{"compound": "Mg2Sc2Ni", "space_group": "Fmmm", "method": "SOGGA11", "atomic volume [Å³ per atom]": 21.8}
{"compound": "a-Al–Hf–La–O (20.6 at.% Al, 9.5 at.% Hf, 8 at.% La and 61.9 at.% O)", "method": "r2SCAN with HSE06's shift", "remark": "a learned potential made the glass", "calculated Tauc optical gap [eV]": 5.883, "refractive index at 633 nm": 1.875}
{"compound": "Zr2IrGa8", "space_group": "P4/mmm", "system": "(113) face", "method": "r2SCAN", "WF [eV]": 4.52}
{"compound": "Y7GaCr8Te8O48", "space_group": "P-1", "system": "(112) face", "method": "r2SCAN+U", "remark": "may be polar", "γ_surf [J/m²]": 1.27}
{"compound": "In3AlSb4", "space_group": "P-1", "system": "neutral Sb vacancy (next to 2 Al and 4 In), 32-atom cell, from the pure elements", "method": "HSE06", "remark": "doubtful: it includes the strain energy of another functional's geometry", "formation enthalpy [eV]": 0.19}
{"compound": "MgWMo2Se6", "space_group": "C2/m", "method": "r2SCAN+rVV10", "atomic volume [Å³ per atom]": 20.4}
{"compound": "Mn3FeRh2As3", "space_group": "Amm2", "method": "r2SCAN", "atomic volume [Å³ per atom]": 14.8}
{"compound": "Ti3InC", "space_group": "Cmcm", "method": "r2SCAN", "electronic density of states at the Fermi level N(EF) [per eV per atom]": 0.72}